DFT results

AsFeTe (P21/c), -2% uniaxial strain along [010] / DFT (PBEsol) / lowest optical phonon frequency at Γ (imaginary shown as negative) 100.1 cm-1
σ-phase CoV2 / r2SCAN meta-GGA / density 7.38 g/cm³ / E_hull (compound itself excluded from the hull) 27 meV per atom / energy of cohesion 4.82 eV/atom / N(EF) 0.95 per eV per atom
CdAs2 (I4122), -2.25% uniaxial strain along [110], other dimensions held / TM / calculated minimum direct energy gap 0.935 eV
Cr2K2O8Sr (R-3m), neutral oxygen vacancy (V_O) (2-fold site), 52-atom cell / r2SCAN+rVV10 / net spin magnetisation per cell 2 Bohr magnetons
cubic Laves phase LaNi2 / r2SCAN meta-GGA / colour parameter L* 79 / a* value 0.00 / b* -4 / CIELAB chroma C* 4
ordered CsSnBrCl1.5I0.5 (Amm2) / DFT-LDA / frequency of the highest optical mode at Γ in the computed cell 243.9 cm-1
non-crystalline Ti-Hf-Zr-Nb-O (cation ratio Ti:Hf:Zr:Nb = 39:31:19:11) / r2SCAN+rVV10 (remark: a learned potential made the glass) / density 6.09 g/cm³
Sr2Ni3 (Cmce) / r2SCAN meta-GGA / ε2 at 3 eV excluding the intraband (Drude) term 10 / ε2 at 5 eV excluding the intraband (Drude) term 4.5
AlHf3Zn2 (P4/mmm) / r2SCAN meta-GGA / cell volume per atom 18 Å³/atom
ordered In0.2Al0.8Sb (Imm2), at 300 K / r2SCAN+rVV10 / phonon frequency below which 50% of the heat is carried for a grain size of 100 nm 69 cm-1 / phonon frequency below which 90% of the heat is carried for a grain size of 100 nm 123 cm-1
Sc2Sn5 (Pmmn) / r2SCAN meta-GGA / worst-axis resistivity scaling figure of merit ρ0 × λ 41.1 ×10⁻¹⁶ Ω m²
Cu3Ga4Zr2 (Cmce) / r2SCAN meta-GGA / mean Bader basin volume V_Bader of Zr 15.4 Å³ / mean Bader basin volume V_Bader of Cu 14.4 Å³ / mean Bader basin volume V_Bader of Ga 16.2 Å³
C4PtTi6 (Cmcm) / r2SCAN meta-GGA / orbital-resolved DOS at EF for Ti 3d (eV⁻¹ per Ti atom) 0.45 / orbital-resolved DOS at EF for Pt 5d (eV⁻¹ per Pt atom) 0.22 / orbital-resolved DOS at EF for C 2p (eV⁻¹ per C atom) 0.071
BEu2Os2Si2 (C2/m) / r2SCAN meta-GGA / B-site Vzz -2.33 ×10²¹ V/m² / (Vxx − Vyy)/Vzz at the B site 0.27 / unsigned quadrupole coupling constant (QCC) of B 2.29 MHz / maximum boron nuclear quadrupole resonance (NQR) frequency 1.16 MHz
InSbSeTe2 (R3m) / vdW-DF2 (remark: doubtful: it includes the strain energy of another functional's geometry) / E − E(R-3m order, 33% unlike pairs) -0.874 meV per atom
O21Sr7Ta4V2 (R32) / r2SCAN meta-GGA / shear modulus μ 78 GPa / Young's modulus 199 GPa